Simulation summary

CaAg2SiSTe3 in Cm | BEEF-vdW | volume of the conventional unit cell 495.3 Å³ | number of atoms in the cell 16 | volume per atom 30.96 Å³
TaV2Ge2 in P4/mbm | r2SCAN | volume of the conventional unit cell 147.9 Å³ | number of formula units Z 2
BiSbTe2Br2 in Pm | LDA | volume of the conventional unit cell 199.2 Å³ | number of atoms in the cell 6
delta1-molybdenum mononitride | LDA | volume of the conventional unit cell 19.34 Å³ | number of atoms in the cell 2
ZrPS in P4/nmm | r2SCAN+rVV10 | volume of the conventional unit cell (6 atoms) 101.2 Å³
Sr2CdAl3 in R-3m | r2SCAN | volume of the conventional unit cell (hexagonal axes, 18 atoms) 440.5 Å³ | volume per atom 24.47 Å³
SbI2Cl in P-1 | r2SCAN+rVV10 | volume of the conventional unit cell 309.0 Å³ | number of atoms in the cell 8 | volume per atom 38.62 Å³
layered lithium cobalt oxide in R-3m | PBE | volume of the conventional unit cell (hexagonal axes, Z = 3) 99.62 Å³
CaPt(OH)6 in R3 | r2SCAN+rVV10 | volume of the conventional unit cell (hexagonal axes, 42 atoms) 376.3 Å³
PdCuSb2 in P-3m1 | vdW-DF2 | volume of the conventional unit cell 92.81 Å³ | number of atoms in the cell 4
barium yttrium tantalate in C2/m | LDA | volume of the conventional unit cell (20 atoms) 289.6 Å³ | volume per atom 14.48 Å³
Cd2ZrO4 in Imma | r2SCAN+D3(BJ) | volume of the conventional unit cell 396.1 Å³ | number of formula units Z 4
Mn2Fe6O11 in P1 | r2SCAN | volume of the conventional unit cell (Z = 1) 200.6 Å³ | volume per atom 10.56 Å³
PbCdSe2 in I4/mcm | MACE-MPA-0 (machine-learned potential) | volume of the conventional unit cell (Z = 4) 419.4 Å³ | volume per atom 26.21 Å³
Rb2PoBr6 in I4/m | r2SCAN+rVV10 | volume of the conventional unit cell (18 atoms) 630.2 Å³
PN2H in P1 | r2SCAN | volume of the conventional unit cell (Z = 5) 279.2 Å³
Sr4CaB3N6 in Im-3m | r2SCAN | volume of the conventional unit cell (28 atoms) 438.8 Å³ | volume per atom 15.67 Å³
SrNi2P2 in I4/mmm | HSE06 | volume of the conventional unit cell (10 atoms) 166.9 Å³ | volume per atom 16.69 Å³
Cs2HgPdF6 in I4/mmm | r2SCAN | volume of the conventional unit cell (Z = 2) 387.0 Å³
LaIr3Pb2 in P6/mmm | r2SCAN+rVV10 | volume of the conventional unit cell 126.0 Å³ | number of formula units Z 1 | volume per atom 21.00 Å³
In2GaAlP2As2 in Cm | LDA | volume of the conventional unit cell 377.0 Å³ | number of atoms in the cell 16 | volume per atom 23.56 Å³
Ba2PbGeO6 in P4/mmm | LDA | volume of the conventional unit cell 138.8 Å³ | number of atoms in the cell 10 | volume per atom 13.88 Å³
Pb3GeSn2 in Imm2 | PBEsol | volume of the conventional unit cell 428.5 Å³ | number of formula units Z 2
La3Co2 in R-3 | r2SCAN | volume of the conventional unit cell (hexagonal axes) 1125 Å³ | number of formula units Z 9 | volume per atom 25.00 Å³